First-principles data

DFT-r2SCAN gives Ir3 Sc2 Si4 Zn1 in P-4m2, no. 115 a unit cell volume of 158.0 Å³, a number of atoms in the cell of 10 and a volume per atom of 15.80 Å³.
DFT-r2SCAN predicts that Al8 Fe4 Mn1 in I4/mmm, no. 139 has a unit cell volume of 325.8 Å³ and a number of atoms in the cell of 26.
DFT-PBEsol gives Cr1 V3 in P4/nmm, no. 129 a unit cell volume of 99.49 Å³ and a number of atoms in the cell of 8.
N12 predicts that As1 Nb1 P1 in C2/m, no. 12 has a unit cell volume of 194.5 Å³, a number of formula units Z of 4 and a volume per atom of 16.21 Å³.
PBE+U gives Co3 Mn4 O12 Y1 in Im-3, no. 204 a unit cell volume of 410.0 Å³ and a number of formula units Z of 2.
DFT-r2SCAN predicts that Au1 Cu1 S1 in Cmcm, no. 63 has a unit cell volume of 247.1 Å³, a number of atoms in the cell of 12 and a volume per atom of 20.59 Å³.
DFT-HSE06 gives Po1 Te3 Y4 in Pm-3m, no. 221 a unit cell volume of 236.1 Å³, a number of atoms in the cell of 8 and a volume per atom of 29.51 Å³.
DFT (LDA) predicts that Cd1 Mg1 S6 Zn4 in R3m, no. 160 has a unit cell volume (hexagonal axes) of 720.8 Å³ and a number of atoms in the cell of 36.
DFT-HSE06 gives ordered Fe2As0.5P0.5 in Imma, no. 74 (remark: not the ground state; doubtful: it relaxed to a cell whose proportions differ from the given one's by over 8%) a unit cell volume of 335.8 Å³, a number of atoms in the cell of 24 and a volume per atom of 13.99 Å³.
DFT-HSE06 gives B1 Ba2 Be2 C6 Cs1 O18 in I-42d, no. 122 a unit cell volume of 1598 Å³ and a number of formula units Z of 4.
PET-OMAD-S (machine-learned potential) gives As3 Y2 Zr1 in I4/mmm, no. 139 a unit cell volume (12 atoms) of 265.2 Å³.
r2SCAN+U predicts that O9 V3 Zr1 in P2_1, no. 4 has a unit cell volume (26 atoms) of 347.4 Å³.
r2SCAN+rVV10 predicts that C22H12Te4 in P-1, no. 2 has a unit cell volume of 965.4 Å³ and a number of atoms in the cell of 76.
DFT-r2SCAN predicts that CaAgSi2 in Pnma has a unit cell volume (Z = 4) of 320.3 Å³.
DFT-r2SCAN predicts that Au2 C1 Ti2 in R-3m, no. 166 has a unit cell volume (hexagonal axes) of 220.8 Å³, a number of formula units Z of 3 and a volume per atom of 14.72 Å³.
DFT-r2SCAN predicts that Cu1 Ni1 W2 in P1, no. 1 has a unit cell volume of 1021 Å³, a number of formula units Z of 19 and a volume per atom of 13.43 Å³.
DFT-PBEsol gives Co2 Mo1 Ta2 V1 in C2/m, no. 12 a unit cell volume (12 atoms) of 166.6 Å³ and a volume per atom of 13.88 Å³.
DFT-PBEsol gives magnesium azide in Fddd, no. 70 (remark: doubtful: two programs disagree under PBEsol) a unit cell volume (Z = 8) of 1026 Å³.
DFT-r2SCAN predicts that Al1 Co1 Ir1 Ni1 in Pmmm, no. 47 (remark: doubtful) has a unit cell volume (4 atoms) of 49.63 Å³ and a volume per atom of 12.41 Å³.
MS0 predicts that 2H-AuAlO2 in P6_3/mmc, no. 194 has a unit cell volume of 88.29 Å³ and a number of atoms in the cell of 8.
PET-OMat-S (machine-learned potential) gives rhombohedral sodium niobate in R3c, no. 161 a unit cell volume (hexagonal axes, Z = 6) of 377.7 Å³.
DFT-r2SCAN gives Cd3ZnSe3Te in Cm a unit cell volume (16 atoms) of 459.8 Å³.
vdW-DF predicts that B2 La1 Ru1 Zn1 in I-4m2, no. 119 has a unit cell volume of 158.1 Å³ and a number of atoms in the cell of 10.
rigid-ion Morse (force field) gives Ba3 O9 Ti2 Zr1 in Pmm2, no. 25 (remark: doubtful) a unit cell volume of 203.0 Å³ and a number of formula units Z of 1.